When p-type transport in Mg2TaN3 [Cmc21] is calculated with r²SCAN + SOC, the max. power factor/τ (T = 300 K) is 23 ×10¹⁰ W/(m K² s), the max. power factor/τ (T = 600 K) is 44 ×10¹⁰ W/(m K² s) and the max. power factor/τ (T = 900 K) is 51 ×10¹⁰ W/(m K² s).
We ran HSE06 + SOC on negative charge carriers (e⁻) in BaSb [P-62m] and found that its maximum S²σ/τ at 300 K for abs(S) ≥ 100 μV/K is 10 ×10¹⁰ W/(m K² s) and its maximum S²σ/τ at 600 K for abs(S) ≥ 100 μV/K is 44 ×10¹⁰ W/(m K² s).
When the Ag 3d5/2 core level of AgSnO(AsO4) [C2/c] is calculated with HSE06 hybrid DFT, the core-level binding energy referenced to the VBM is 363.82 eV.
When C20H16Cu2N4O21V8 [P-1] is calculated with r²SCAN+rVV10, the stiffness matrix element C11 is 51.5 GPa, the stiffness matrix element C12 is 14.4 GPa, the stiffness matrix element C13 is 14.6 GPa, the stiffness matrix element C22 is 31.7 GPa, the stiffness matrix element C23 is 11.3 GPa and the stiffness matrix element C33 is 71.3 GPa.
When half-Heusler MnNiSb [F-43m] is calculated with r²SCAN+DMFT at 600 K with a fixed double counting, the resistivity change with the assumed scattering rate scaled by 0.1 is 3 %, the S²σ (paramagnetic, DMFT, T = 600 K) is 1.2 μW/(cm K²) and the electronic contribution to the thermal conductivity of the paramagnetic phase at 600 K (DMFT) is 7.7 W m⁻¹ K⁻¹.
We ran r²SCAN+rVV10 on SrInBi [Pnma] and found that its bulk modulus is 31 GPa.
We ran HSE06 + SOC on NaCuTiS3 [Pnma] and found that its thermoelectric power of the undoped crystal at 600 K is 197 μV/K and its thermoelectric power of the undoped crystal at 900 K is 130 μV/K.
We ran r2SCAN meta-GGA on Zr4TaN4 [I4/m] and found that its bulk modulus is 244 GPa.
We ran r²SCAN+rVV10 on As5Te7I [Cm] and found that its electron density-of-states effective mass is 0.50 m₀, its effective density of states for electrons at T = 300 K is 8.8e+18 per cm³, its spacing of the two lowest CBs is 0.08 eV, its m_h* is 0.46 m₀, its m_dh* is 1.3 m₀ and its effective density of states for holes at T = 300 K is 3.7e+19 per cm³.
When LaRh6As4 [P-6m2] is calculated with r2SCAN meta-GGA, the ω_p is 2.73 eV, the √⟨v_F²⟩ is 2.90 ×10⁵ m/s, the ρ_0 × λ is 21.0 ×10⁻¹⁶ Ω m², the min. plasma freq. is 2.59 eV, the ħω_p (max) is 2.98 eV and the ρλ product along the best axis is 18.4 ×10⁻¹⁶ Ω m².
We ran r²SCAN+rVV10 on ScZrRh2SbTe [P-4m2] and found that its net spin moment is 0.00 μ_B/atom.
When KAl7Si2F30 [P-3] is calculated with r2SCAN meta-GGA, the D_calc is 3.15 g cm⁻³, the decomposition energy (negative if stable) is 21 meV atom⁻¹ and the atomization energy per atom is 5.25 eV per atom.